| Compound | Space group | Method | Isobaric heat capacity C$_p$ at 300 K (PBEsol) [J/(mol K)] |
|---|---|---|---|
| Ba$_3$AsI$_3$ | No. 214 | PBEsol, quasi-harmonic to first order, at constant pressure, with the electrons' part, if any | 174.3 |
| LuCoC$_2$ | No. 38 | PBEsol, quasi-harmonic to first order, at constant pressure, with the electrons' part, if any | 75.2 |
| LaB$_2$C$_4$ | No. 65 | PBEsol, quasi-harmonic to first order, at constant pressure | 88.9 |
| Zr$_3$C$_2$ | No. 12 | PBEsol, quasi-harmonic to first order, at constant pressure, with the electrons' part, if any | 101.0 |